We ran PBEsol+DMFT on a (100)-oriented Co$_2$Zn$_2$Ga surface (#127) (11.8 Å film) and found that its Sommerfeld coefficient γ is 17.250 mJ/(mol K²).

We ran PBEsol+DMFT on Zr2VN (Immm) and found that its Sommerfeld coefficient γ is 13.104 mJ/(mol K²).